1. (101)-oriented LiCaP surface (#62): r²SCAN+U surface energy γ 0.97 J/m²
2. BaSbO<sub>3</sub> (#148): DFT-r2SCAN first-neighbor distance r(Sb–O) 2.01 Å, first-neighbor distance r(Ba–O) 2.84 Å
3. RbAgInF<sub>6</sub> (#5): DFT-r2SCAN electron DOS effective mass 9.5 m_0, N<sub>c</sub> at 300 K 7.3e+20 cm^-3, energy separation to the next conduction band of the same spin 3.20 eV, separation between E<sub>c</sub>↑ and E<sub>c</sub>↓ 3.12 eV, m<sub>h</sub> 15 m_0, m<sub>h</sub>* (DOS) 9.7 m_0
4. Nb<sub>2</sub>Co (#140): DFT-HSE06 frequency of the lowest Γ-point optical mode (negative values denote imaginary frequencies) 135.0 cm⁻¹
5. monoclinic ZrO2 (P21/c), Al on Zr's site next to Sr on Zr's site: DFT-HSE06 (remark: the host may rearrange around Al_Zr–Sr_Zr(0); the host may rearrange around Al_Zr(+1); the host may rearrange around Sr_Zr(+2)) binding energy (Fermi level at the host's own trapped hole's level, isolated defects minus complex) 0.64 eV
6. TmNiB<sub>4</sub> (#55): DFT-r2SCAN shear elastic modulus 158 GPa, E-modulus 380 GPa, Poisson ratio 0.20, ρ 8.04 g/cm3, bulk modulus 209 GPa, universal elastic anisotropy index 0.36
7. PrPt<sub>3</sub>B (#99): DFT-r2SCAN temperature coefficient of resistivity at 300 K 0.38 % per K, specific electrical resistance at 77 K 1.4 μΩ cm, resistivity of a 8 nm nanowire along the most favorable of the three axes at 300 K 37 μΩ cm, electronic mean free path λ at T = 300 K weighted by contribution to the current 38 nm, transport relaxation time τ<sub>tr</sub> (Drude model, 300 K) 42 fs, electronic heat conductivity λ<sub>e</sub> at 300 K by the Wiedemann–Franz–Lorenz law 89 W m-1 K-1
8. SrMnIrO<sub>6</sub> (#149): r²SCAN+U and HSE06 maximum longitudinal piezoelectric modulus e 0.09 C/m², longitudinal d<sub>max</sub> 0.1 pC/N, maximum shear piezoelectric coefficient d 4.3 pC/N, unsigned hydrostatic piezo coefficient d<sub>h</sub> 0.0 pC/N, maximum longitudinal g coefficient 0.8 mV m/N, maximum thickness-mode electromechanical coupling coefficient k_t² 0.0 %
9. La2Ru7B8 (P42/m): DFT-r2SCAN mean La Bader volume 19.8 Å3, mean Ru Bader volume 15.5 Å3, mean B Bader volume 7.8 Å3
10. VPd<sub>5</sub>Cu<sub>2</sub> (#139): DFT-r2SCAN mean Bader charge on vanadium atoms 1.30 e, mean Bader charge on palladium atoms -0.35 e, mean Bader charge on copper atoms 0.22 e
11. SrTiO<sub>3</sub>, N interstitial migration, tetragonal, q=+3: DFT-HSE06 (remark: this method missed its lab check) activation energy for migration in the (0 0 1) plane 0.53 eV
12. LaRhPtP<sub>2</sub> (#129): DFT-r2SCAN mean Bader charge on lanthanum atoms 1.63 e, mean Bader charge on rhodium atoms -0.32 e, mean Bader charge on platinum atoms -0.71 e, mean Bader charge on phosphorus atoms -0.30 e
13. YZn(110) (Pm-3m) grown on BaCu<sub>2</sub>S<sub>2</sub>(001) (Pnma): r²SCAN+rVV10 (remark: this method failed a lab check: work of separation) work of separation (WoS) 2.71 J/m²
14. ScCo2Sn (P63/mmc): DFT-r2SCAN ΔH<sub>f</sub> -0.31 eV/atom
15. NaLa2(CO3)3F (P-6m2), at 300 K: DFT-r2SCAN cubic anharmonic force as a percentage of the harmonic force at classical thermal displacements 13
16. Pt5Ge (C2/m): r²SCAN, from the Fermi surface mean free-carrier plasma frequency ω<sub>pl</sub> 3.06 eV
17. NaLi<sub>2</sub>CuBr<sub>4</sub> (#121), antisite Na on the Cu sublattice (Na<sub>Cu</sub>), in equilibrium with the competing phases the host would decompose into: r²SCAN+rVV10 with HSE06 band edges formation energy (E<sub>F</sub> = E<sub>g</sub>/2) 0.23 eV
18. orthorhombic Sb2Se3 (Pnma), O on Se's site, site 4c at 0.21 0.25 0.31, in the growth that favours it most: r²SCAN+rVV10 with HSE06 band edges (remark: further charges may be stable) formation energy (E<sub>F</sub> = E<sub>g</sub>/2) 0.71 eV
19. Ba3Zn3Bi4 (Cm): DFT-r2SCAN ΔH<sub>f</sub> -0.66 eV/atom
20. Tm2Ge2O7 (P41212), at 600 K: DFT-r2SCAN lattice heat conductivity 2.5 W m-1 K-1, lattice thermal conductivity κ<sub>l</sub> in the absence of isotopic disorder 2.5 W m-1 K-1, κ<sub>L</sub> at 100 nm grain size 2.0 W m-1 K-1, thermal diffusivity due to phonons 0.82 mm²/s, volumetric specific heat at constant volume 3.00 MJ/(m³ K), heat-capacity-weighted mean anharmonic linewidth relative to frequency (%) 4.3
21. Si(001)/Y<sub>5</sub>Si<sub>3</sub> interface, with Mo segregation: r²SCAN with HSE06 band edges (remark: this method failed its lab check) n-type SBH 0.19 eV, p-type SBH 0.93 eV
22. ScAl<sub>3</sub>N<sub>4</sub> (#156): DFT-r2SCAN ρ 3.46 g/cm3, signed distance to the hull of all other phases (positive above) 128 meV atom⁻¹, E<sub>coh</sub> 5.88 eV/atom
23. Ta<sub>3</sub>W<sub>2</sub> (#139): DFT-HSE06 ΔH<sub>f</sub> -0.08 eV/atom
24. SrHgCd (P-6m2): DFT-r2SCAN theoretical band-gap energy (incl. SOC) 0.00 eV
25. Si<sub>3</sub>C (#12), -1.5% equibiaxial strain in (001): DFT-PBEsol cell volume per atom 14.4 A^3/atom
26. (001)-oriented perovskite CaNbO<sub>3</sub> surface, film thickness 8.2 Å: mBEEF theoretical VBM–CBM gap 0.00 eV
27. L21 Fe<sub>2</sub>TiGa: PBEsol+DMFT at 600 K with a fixed double counting DMFT magnetic-ion character of the band-edge states (lesser of the two edge values, 0 if there is no gap or a broad band defines it) 0.00 %, mean long-time local moment on iron in dynamical mean-field theory 0.59 Bohr magnetons
28. H<sub>4</sub>Pb<sub>2</sub>CuO<sub>4</sub>I<sub>2</sub> (#99): PBEsol+U magnetic moment per atom 0.08 μB/atom
29. SrGdBi (#139): DFT-PBEsol magnetic moment per atom 2.58 μB/atom
30. La<sub>2</sub>Cu<sub>4</sub>Ga<sub>3</sub>Si (#115): DFT-r2SCAN imaginary dielectric function ε<sub>2</sub> (interband only) at 0.5 eV 76, imaginary dielectric function ε<sub>2</sub> (interband only) at 0.75 eV 41, imaginary dielectric function ε<sub>2</sub> (interband only) at 1 eV 27, imaginary dielectric function ε<sub>2</sub> (interband only) at 1.25 eV 16, imaginary dielectric function ε<sub>2</sub> (interband only) at 1.5 eV 19, imaginary dielectric function ε<sub>2</sub> (interband only) at 2 eV 15
31. CuZn<sub>3</sub>InS<sub>5</sub> (#1), N at the S position (N<sub>S</sub>), on the 1a site, fractional coordinates 0.37, 0.41, 0.8: r²SCAN with HSE06 band edges (remark: further charges may be stable) (0/-1) thermodynamic transition level above the valence band edge 0.33 eV, (0/-1) thermodynamic transition level below the conduction band edge 1.85 eV
32. Rb<sub>4</sub>CuAgP<sub>2</sub> (#12), superlattice with a 1 + 1 repeat: DFT-HSE06 cell volume per atom 30.9 A^3/atom